Compound	Symmetry	Method	Result
Co4Al3Si	P4/mmm, no. 123	r²SCAN	worst-axis ρ_0λ 14.4 ×10⁻¹⁶ Ω m²; spin polarization of the current 33 %
NiCu3Al2	Cmmm, no. 65	r²SCAN	worst-axis ρ_0λ 8.33 ×10⁻¹⁶ Ω m²